Simulation summary

Hf5Cu3 (space group P4/mmm)
functional: DFT-r2SCAN
cell volume (8 atoms): 144.7 Å³

thortveitite-type scandium disilicate
functional: DFT-PBE
volume of the conventional unit cell: 259.4 Å³
number of formula units Z: 2

trigonal Cd3S2Se (space group P3m1, No. 156)
functional: Stillinger-Weber (force field)
unit cell volume: 154.6 Å³
number of atoms in the cell: 6
volume per atom: 25.76 Å³

hexagonal Zn5Y (space group P6/mmm, No. 191)
functional: AM05
unit cell volume: 97.67 Å³
number of atoms in the cell: 6
volume per atom: 16.28 Å³

tetragonal Mn2LuB2 (space group I4/mmm, No. 139)
functional: DFT-PBE
volume of the conventional unit cell (10 atoms): 112.7 Å³

monoclinic TaGd2LiO6 (space group P2_1/c, No. 14)
functional: DFT-PBE
unit cell volume: 249.6 Å³
number of formula units Z: 2

monoclinic GaBa2Se4 (space group P2_1/c, No. 14)
functional: r²SCAN+rVV10
unit cell volume (56 atoms): 1701 Å³

monoclinic AgBSe2 (space group P2_1, No. 4)
functional: r²SCAN+rVV10
volume of the unit cell (Z = 2): 171.0 Å³
volume per atom: 21.37 Å³

cubic CdRe2O8 (cadmium perrhenate) (space group Pa-3, No. 205)
functional: DFT-HSE06
unit cell volume (44 atoms): 830.7 Å³
volume per atom: 18.88 Å³

Mg2Pb (space group Fm-3m)
functional: vdW-DF2
unit cell volume: 356.9 Å³
number of atoms in the cell: 12

monoclinic Al2InAs2Sb (space group Cm, No. 8)
functional: DFT-PBEsol
conventional cell volume: 317.3 Å³
number of formula units Z: 2

orthorhombic MnCdO3 (space group Pnma, No. 62)
functional: r²SCAN+U
volume of the unit cell: 206.0 Å³
number of atoms in the cell: 20

BaPtGe (space group P213)
functional: DFT-PBE
unit cell volume: 319.8 Å³
number of formula units Z: 4

rhombohedral Ag3CuO2 (space group R-3m, No. 166)
functional: DFT-PBE
cell volume V (hexagonal axes): 309.8 Å³
number of formula units Z: 3
volume per atom: 17.21 Å³

rhombohedral AgCrS2 (silver chromium disulfide) (space group R3m, No. 160)
functional: PW91
unit cell volume (hexagonal axes, Z = 3): 223.5 Å³
volume per atom: 18.63 Å³

orthorhombic Zn6Ag5Pd (space group Immm, No. 71)
functional: DFT-r2SCAN
unit cell volume: 365.8 Å³
number of formula units Z: 2
volume per atom: 15.24 Å³

rhombohedral Be3CdSTe3 (space group R3m, No. 160)
functional: B1WC
conventional cell volume (hexagonal axes): 540.4 Å³
number of formula units Z: 3

trigonal AlGaInN3 (space group P3m1, No. 156)
functional: PET-OMAD-S (machine-learned potential)
unit cell volume (6 atoms): 74.40 Å³
volume per atom: 12.40 Å³

tetragonal NbWTi2C4 (space group P4mm, No. 99)
functional: r²SCAN+SOC
cell volume (8 atoms): 83.77 Å³

rutile MnF2 (space group P42/mnm)
functional: DFT-r2SCAN
volume of the unit cell (6 atoms): 78.06 Å³

tetragonal Li2KRbSe2 (space group P4mm, No. 99)
functional: PET-MAD-S 1.6 (machine-learned potential)
volume of the conventional unit cell: 153.7 Å³
number of formula units Z: 1
volume per atom: 25.61 Å³

tetragonal AlAg8 (space group I4/mmm, No. 139)
functional: DFT-PBEsol
cell volume (18 atoms): 296.4 Å³
volume per atom: 16.47 Å³

tetragonal Pd2B (space group I4/mcm, No. 140)
functional: DFT-r2SCAN
unit cell volume: 140.8 Å³
number of formula units Z: 4

zircon-type scandium vanadate (space group I4_1/amd, No. 141)
functional: DFT-PBE
volume of the conventional unit cell (24 atoms): 288.0 Å³